First-principles data

At the r²SCAN level, Rh₂Ca₃H (#15) shows a bare plasma frequency ωpl of 2.37 eV, an rms Fermi velocity ⟨v_F²⟩^(1/2) of 4.45 ×10⁵ m/s, a ρ0λ product of 40.6 ×10⁻¹⁶ Ω m², a minimum plasma energy ħω_p of 1.69 eV, a highest plasma frequency ωp in any direction of 2.97 eV and a product of bulk resistivity and mean free path (ρ0λ) along the optimal axis of 24.8 ×10⁻¹⁶ Ω m². At the r²SCAN level, MgSc₂P₂ (#127) shows a bare plasma frequency ωpl of 1.87 eV, an rms Fermi velocity ⟨v_F²⟩^(1/2) of 4.64 ×10⁵ m/s, a ρ0λ product of 67.6 ×10⁻¹⁶ Ω m², a minimum plasma energy ħω_p of 1.69 eV, a highest plasma frequency ωp in any direction of 1.96 eV and a product of bulk resistivity and mean free path (ρ0λ) along the optimal axis of 62.0 ×10⁻¹⁶ Ω m². At the r²SCAN level, SnPdP (#14) shows a bare plasma frequency ωpl of 2.06 eV, an rms Fermi velocity ⟨v_F²⟩^(1/2) of 4.69 ×10⁵ m/s, a ρ0λ product of 59.6 ×10⁻¹⁶ Ω m², a minimum plasma energy ħω_p of 1.41 eV, a highest plasma frequency ωp in any direction of 2.84 eV and a product of bulk resistivity and mean free path (ρ0λ) along the optimal axis of 32.8 ×10⁻¹⁶ Ω m². According to r²SCAN, V10Mo (C2/m) has a bare plasma frequency ωpl of 3.23 eV, an rms Fermi velocity ⟨v_F²⟩^(1/2) of 2.03 ×10⁵ m/s, a ρ0λ product of 11.0 ×10⁻¹⁶ Ω m², a minimum plasma energy ħω_p of 3.03 eV, a highest plasma frequency ωp in any direction of 3.57 eV and a product of bulk resistivity and mean free path (ρ0λ) along the optimal axis of 9.54 ×10⁻¹⁶ Ω m². According to r²SCAN, Pd₃MgB (#127) has a bare plasma frequency ωpl of 4.00 eV, an rms Fermi velocity ⟨v_F²⟩^(1/2) of 4.90 ×10⁵ m/s, a ρ0λ product of 16.5 ×10⁻¹⁶ Ω m², a minimum plasma energy ħω_p of 3.83 eV, a highest plasma frequency ωp in any direction of 4.08 eV and a product of bulk resistivity and mean free path (ρ0λ) along the optimal axis of 16.4 ×10⁻¹⁶ Ω m². According to r²SCAN, Zn₂Au₇Ag₂ (#2) has a bare plasma frequency ωpl of 6.45 eV, an rms Fermi velocity ⟨v_F²⟩^(1/2) of 10.1 ×10⁵ m/s, a ρ0λ product of 12.6 ×10⁻¹⁶ Ω m², a minimum plasma energy ħω_p of 5.87 eV, a highest plasma frequency ωp in any direction of 6.96 eV and a product of bulk resistivity and mean free path (ρ0λ) along the optimal axis of 10.7 ×10⁻¹⁶ Ω m². According to r²SCAN, Mn₈MoHf₃ (#1) has a bare plasma frequency ωpl of 1.74 eV, an rms Fermi velocity ⟨v_F²⟩^(1/2) of 1.54 ×10⁵ m/s, a ρ0λ product of 27.8 ×10⁻¹⁶ Ω m², a minimum plasma energy ħω_p of 1.52 eV, a highest plasma frequency ωp in any direction of 1.90 eV and a product of bulk resistivity and mean free path (ρ0λ) along the optimal axis of 24.4 ×10⁻¹⁶ Ω m². According to r²SCAN, Ni₂S₃ (#148) has a bare plasma frequency ωpl of 1.59 eV, an rms Fermi velocity ⟨v_F²⟩^(1/2) of 2.17 ×10⁵ m/s, a ρ0λ product of 45.1 ×10⁻¹⁶ Ω m², a minimum plasma energy ħω_p of 1.49 eV, a highest plasma frequency ωp in any direction of 1.76 eV and a product of bulk resistivity and mean free path (ρ0λ) along the optimal axis of 37.3 ×10⁻¹⁶ Ω m². At the r²SCAN level, Zn₁₀Pd₂Y (#69) shows a bare plasma frequency ωpl of 5.43 eV, an rms Fermi velocity ⟨v_F²⟩^(1/2) of 6.59 ×10⁵ m/s, a ρ0λ product of 11.9 ×10⁻¹⁶ Ω m², a minimum plasma energy ħω_p of 5.23 eV, a highest plasma frequency ωp in any direction of 5.62 eV and a product of bulk resistivity and mean free path (ρ0λ) along the optimal axis of 11.7 ×10⁻¹⁶ Ω m². At the r2SCAN+rVV10 level, La2Ge2Se (R-3m) shows a bare plasma frequency ωpl of 3.71 eV, an rms Fermi velocity ⟨v_F²⟩^(1/2) of 5.69 ×10⁵ m/s, a ρ0λ product of 23.4 ×10⁻¹⁶ Ω m², a minimum plasma energy ħω_p of 1.88 eV, a highest plasma frequency ωp in any direction of 4.34 eV and a product of bulk resistivity and mean free path (ρ0λ) along the optimal axis of 17.7 ×10⁻¹⁶ Ω m². At the r²SCAN level, Fe₂MoB (#63) shows a bare plasma frequency ωpl of 2.16 eV, an rms Fermi velocity ⟨v_F²⟩^(1/2) of 1.96 ×10⁵ m/s, a ρ0λ product of 22.1 ×10⁻¹⁶ Ω m², a minimum plasma energy ħω_p of 1.90 eV, a highest plasma frequency ωp in any direction of 2.40 eV and a product of bulk resistivity and mean free path (ρ0λ) along the optimal axis of 20.1 ×10⁻¹⁶ Ω m². At the r²SCAN level, Ga₃Zn₄AgSr₂ (#115) shows a bare plasma frequency ωpl of 4.98 eV, an rms Fermi velocity ⟨v_F²⟩^(1/2) of 6.75 ×10⁵ m/s, a ρ0λ product of 14.9 ×10⁻¹⁶ Ω m², a minimum plasma energy ħω_p of 4.25 eV, a highest plasma frequency ωp in any direction of 5.31 eV and a product of bulk resistivity and mean free path (ρ0λ) along the optimal axis of 13.1 ×10⁻¹⁶ Ω m².